[r²SCAN+rVV10] P21/c La2Si2O7(001) on P-6m2 WC(10-10) (remark: this method missed its lab check): out-of-plane electronic dielectric constant of the film = 3.27